DFT (r2SCAN) predicts that MgNi₂Si₂ (space group I4/mmm, no. 139) has a bulk elastic modulus of 132 GPa. WC gives LaIn₆ (space group P4/nbm, no. 125) an average DOS within approximately ±0.4 eV of the Fermi level of 0.268 states/eV per atom.